According to r2SCAN+U, trigonal K3LiCr2Cl9 in P-3m1, trigonal has an E_above_hull of 33 meV per atom and a density ρ of 2.55 g/cm^3.
At the r2SCAN+rVV10 level, tetragonal AgPuSe2 in P-42_1m, tetragonal shows an E_above_hull of 14 meV per atom, a cohesive energy per atom of 4.31 eV per atom, a density ρ of 8.32 g/cm^3 and a SOC-corrected formation energy of -1.211 eV per atom.